Calculated properties

crystal	space group	theory	interlayer sliding barrier [meV Å⁻²]	sliding energy barrier (higher value if there are two interlayer gaps) [meV Å⁻²]
GeSb₂Se₄	R3̄m, no. 166	r2SCAN+D4	1.90	1.90
1T-tantalum diselenide	P3̄m1, no. 164	r2SCAN+D4	1.82	1.82